Computed values

crystal & functional & remark & unit cell volume [Å³] & number of atoms in the cell & volume per atom [Å³] \\
\hline
brannerite-type MgV2O6 & vdW-DF2 & it relaxed far from the starting structure & 245.2 & 18 & 13.62 \\